Calculated properties

Tm2SiO5 (P21/c) by r2SCAN meta-GGA → density 7.67 g/cm³, energy above competing phases 16 meV/atom
RhMg₂Sc₂ (I4/mmm, #139) by r2SCAN meta-GGA → plasma frequency 3.88 eV, rms Fermi velocity 4.66 ×10⁵ m/s, resistivity times mean free path 16.8 ×10⁻¹⁶ Ω m², lowest plasma frequency 2.85 eV, highest plasma frequency 4.30 eV, resistivity times mean free path along best axis 14.4 ×10⁻¹⁶ Ω m²
TaZrMg₂N₄ (Imma, #74), Imma configuration, 46% heteroatomic pairs by r2SCAN meta-GGA → computed band gap 0.00 eV
Ta₄Sr₅O₁₅ (P3̄m1, #164) by r²SCAN shifted to the HSE06 gap → refractive index at long wavelengths 2.02, electronic permittivity 4.09, refractive index at 589 nm 2.06, birefringence at long wavelengths 0.073, birefringence at 589 nm 0.079, Abbe number 34